rhombohedral Ni5AuSn6 (R-3) by r2SCAN+rVV10+SOC -> unit cell volume (hexagonal axes) 634.8 Å³, number of atoms in the cell 36
rhombohedral TbTlSe2 (R-3m) by r2SCAN -> unit cell volume (hexagonal axes) 352.6 Å³, number of formula units Z 3
orthorhombic TiNiGePb (Pmn2_1) by PBEsol -> unit cell volume 142.5 Å³, number of atoms in the cell 8, volume per atom 17.81 Å³
orthorhombic Nb5NiAuGa (Fmmm) by r2SCAN -> unit cell volume 1067 Å³, number of atoms in the cell 64, volume per atom 16.67 Å³